Simulation summary

* Ga2CrO5 in Pnnm: r2SCAN+U magnetic moment per formula unit 0.00 μB
* HoBi2O4Cl in P4/mmm: DFT (PBE) (remark: 4f moments left out) total spin moment 0.00 μB per formula unit
* RbCo2F7 in I41/amd: DFT (r2SCAN) magnetic moment 0.00 μB/formula unit
* RbLiIrCl6 in P312: hybrid DFT (HSE06) total spin moment 1.00 μB/formula unit
* Lu2CoNi3 in R-3m: r2SCAN+rVV10 (remark: another spin order may be lower) magnetic moment per formula unit 1.92 μB
* YGe3 in Cmcm: DFT (PBEsol) total spin moment 0.00 μB per formula unit
* Tl6W2TeO18 in P21: r2SCAN+rVV10 total magnetic moment 0.00 μB per formula unit
* CsK2FeF6 in F-43m: r2SCAN+U (remark: the magnetic order is undecided) magnetic moment per formula unit 5.0 μB
* Nb2CrB6 in P6/mmm: r2SCAN+SOC net moment 2.11 μB/formula unit
* ZnMnTc2O6 in R3: r2SCAN+U magnetic moment 5.0 μB per formula unit
* CdCo3O4 in P-4m2: rev-vdW-DF2 (remark: not the ground state) total spin moment 8.03 μB per formula unit
* Y13Mg2 in C2/m: DFT (r2SCAN) magnetic moment 0.00 μB/formula unit
* MnHfF6 in Fm-3m: r2SCAN+U+rVV10 total spin moment 0.00 μB/formula unit
* VW2B6 in R-3m: DFT (r2SCAN) magnetic moment 0.00 μB/formula unit
* PuNi2Al in R-3m: DFT (r2SCAN) magnetic moment 0.00 μB per formula unit
* zircon LuVO4: DFT (r2SCAN) net moment 0.00 μB/formula unit